Simulation summary

Q: What does PET-OMat-S+D3(BJ) (machine-learned potential) give for Cu3Al2GaSe6 [C2]?
A: The E_f is -0.4 eV/atom.

Q: What does r2SCAN shifted to the HSE06 gap give for FeMo6Se8 [P1]?
A: The computed blueshift of the absorption onset from the bandgap is 0.10 eV, the photon energy at which the direct absorption coefficient reaches 10 μm⁻¹ is 0.63 eV, the coefficient of direct absorption for 589 nm light is 24 per μm and the ideal solar conversion efficiency of a 0.5 micron thick PV cell without phonon-assisted absorption is 9.7 %.

Q: What does HSE06 give for Y4AsSb2Se [P2/m]?
A: The bulk elastic modulus is 72 GPa.

In the lab, unstrained Li2O (Fm-3m) shows a refractive index of 1.644 (at 589.3 nm, 293 K).
Q: What does HSE06+BSE give for dilithium oxide (Li2O) [Pnma] (-1.5% biaxial strain in the (100) plane)?
A: The E_b (lowest direct exciton) is 1.117 eV, the optical gap (lowest bright exciton) is 6.768 eV and the index of refraction n at a wavelength of 589 nm accounting for electron-hole attraction is 1.859.

Task: estimate the r2SCAN+rVV10 result for Cs2PtCl6(110) covered by Sc2Te3(001).
Answer: interfacial work of separation 0.28 J/m², minimum interfacial distance 2.64 angstrom and interfacial dipole energy -0.17 eV

Q: What does r2SCAN give for La2NiOs3 [R-3m]?
A: The bulk elastic modulus is 167 GPa.

Q: What does HSE06 give for a (102)-oriented surface of Hg2CdZnS4 [I-42m] (terminated by S over Hg2CdZnS2, from the bulk band edges)?
A: The CBM depth below vacuum is 4.9 eV.

Q: What does r2SCAN + SOC give for K2Nb3Br9 [C2/m]?
A: The valence-band spin splitting is 0.00 meV, the coefficient α of the SOC-induced valence-band spin splitting is 0.00 eV Å, the conduction-band spin splitting is 0.00 meV and the k-linear conduction-band spin-splitting coefficient is 0.00 eV Å.

Q: What does r2SCAN give for Ca2ZnAl2 [C2/m]?
A: The ρλ along the worst axis is 25.5 ×10⁻¹⁶ Ω m².

Task: estimate the r2SCAN+rVV10 result for C2H3O7PU [P21/c] (remark: without LO-TO splitting).
Answer: top zone-centre optical mode 3100 cm^-1

Task: estimate the r2SCAN result for NaLi3Mg4Sb4O16 [C2].
Answer: mean atomic volume 12 Å³/atom

Q: What does HSE06 + SOC give for p-type transport in C4H8Cl2GeO2 [C2/c]?
A: The largest ratio of power factor to scattering time at room temperature is 15 ×10¹⁰ W/(m K² s), the largest ratio of power factor to scattering time at 600 K is 23 ×10¹⁰ W/(m K² s) and the largest ratio of power factor to scattering time at 900 K is 24 ×10¹⁰ W/(m K² s).

Task: estimate the r2SCAN result for AuSn5As4 [I4/mmm].
Answer: ρ_calc 7.65 g/cm3, energy relative to competing phases 34 meV atom⁻¹, cohesive energy 3.15 eV/atom and N(E_F) 0.40 per eV per atom

Q: What does r2SCAN+rVV10 give for Bi2Te3(0001) covered by In(101)?
A: The minimum interfacial distance is 3.16 angstrom.

Q: What does r2SCAN give for Sr3CaPd [C2/m]?
A: The strontium 4d density of states at the Fermi energy per eV per strontium atom is 0.65, the calcium 3d density of states at the Fermi energy per eV per calcium atom is 0.35 and the palladium 4d density of states at the Fermi energy per eV per palladium atom is 0.036.

Q: What does r2SCAN give for NiRhGe2 [Pmn21]?
A: The Rh–Ge nearest-neighbor distance is 2.39 angstrom and the Ni–Ge nearest-neighbor distance is 2.41 angstrom.

Task: estimate the r2SCAN result for Pd2Ag5Au5 [C2/m].
Answer: ⟨q_Bader⟩(Pd) -0.05 e, ⟨q_Bader⟩(Ag) 0.22 e and ⟨q_Bader⟩(Au) -0.20 e

Task: estimate the r2SCAN result for LiSr2CuO4 [P4/mmm].
Answer: electron effective mass m* 1.24 m₀

Q: What does r2SCAN give for ZnGa8Al2 [P4/mmm]?
A: The CIELAB lightness L* is 97, the CIELAB a* is 0.00, the b* is 0.00 and the CIELAB chroma C* is 0.00.

Task: estimate the r2SCAN+U result for ZnFeO(PO4) [Cc].
Answer: mean combined spin moment of each Fe atom and the polarization it induces 5 μB

Task: estimate the PET-OMAD-S (machine-learned potential) result for a neutral Sn-on-Ta antisite (site 2 of 2) in Ta3Sn [P4/mmm] (32-atom cell, Ta-rich).
Answer: E_form 0.7 eV

Q: What does r2SCAN with HSE06 band edges give for Mg on Al's site in Mg3Al14O24 [Cm] (site 4b at 0.0 0.25 0.38, in the growth that favours it most) (remark: further charges may be stable)?
A: The formation energy for E_F in the middle of the band gap is -0.38 eV.

Q: What does r2SCAN+rVV10 give for BaSnO3(110) covered by ScNiSb(110)?
A: The interfacial work of separation is 2.48 J/m², the minimum interfacial distance is 2.06 angstrom and the interfacial dipole energy is -0.0146 eV.

Measurements on Li3N (P6/mmm) find a band gap of 2.2 eV (300 K).
Task: estimate the mBJ+SOC result for beta-trilithium nitride [P63/mmc].
Answer: computed bandgap 2.9 eV